Computed values

- La2GeCN4F2 (C2/m, monoclinic): vdW-DF-C09 ΔHf -1.58 eV per atom
- CuSe (P63mc, hexagonal): DFT-r2SCAN ΔHf -0.18 eV per atom [measured: CuSe (α, P63/mmc): formation enthalpy -39.5 kJ/mol (298.15 K, direct synthesis calorimetry)]